Computed values

CaAlSi [P63/mmc, no. 194] was studied in r2SCAN, where its conventional cell volume equals 265.0 Å³ and its number of atoms in the cell equals 12.

Ni4Mn5F18 [P321, no. 150] was studied in r2SCAN+U, where its conventional cell volume (27 atoms) equals 323.2 Å³.

Ag3SeH [Pm-3m, no. 221] was studied in LDA, where its conventional cell volume equals 72.95 Å³ and its number of formula units Z equals 1.

Within PBEsol, FePd5 [Cmmm, no. 65] is found to have a volume of the conventional unit cell of 170.0 Å³ and a number of atoms in the cell of 12.

PdNiGeSi [Pmc21] was studied in PET-OMat-S (machine-learned potential), where its volume of the conventional unit cell (Z = 2) equals 114.6 Å³.

Within PET-MAD-S 1.6 (machine-learned potential), Ta3Zr2C5 [I4/mmm] is found to have a unit-cell volume of 237.4 Å³ and a number of formula units Z of 2.

bismuthinite (bismuth(III) sulfide) [Pnma, no. 62] was studied in MACE-MPA-0 (a learned potential that was trained on PBE), at its own relaxed structure and not DFT's, where its volume of the conventional unit cell (20 atoms) equals 528.4 Å³ and its volume per atom equals 26.42 Å³.

RbC8 (rubidium graphite) [Fddd, no. 70] was studied in RPBE, where its unit cell volume (Z = 8) equals 1029 Å³.

PtSeO4 [Cmcm, no. 63] was studied in r2SCAN, where its volume of the unit cell (Z = 4) equals 287.6 Å³.

Within PBEsol, InAlSb2 [P3m1] is found to have a cell volume of 127.4 Å³ and a number of atoms in the cell of 4.

Within HSE06, cubic ZrO2 [Fm-3m] is found to have a unit cell volume (Z = 4) of 130.3 Å³.

Within r2SCAN, YNbO4 (yttrium niobate) [P21/c, no. 14] is found to have a cell volume (Z = 2) of 157.4 Å³.